Simulation summary

compound & space group & system & theory & magnetic-ion share of the DMFT DOS at the gap edge where that share is smaller (0 if gapless or if a wide band sets the gap) [%] \\
\hline
NiRh2S4 & C2/m, No. 12 & j: 0.0, double counting: fixed, bands: pbesol, kelvin: 600 & PBEsol+DMFT at 600 K with J = 0 eV and a fixed double counting & 0.00 \\
MnP-type NiSi & Pnma, No. 62 & double counting: fixed, bands: pbesol, kelvin: 600 & PBEsol+DMFT at 600 K with a fixed double counting & 0.00 \\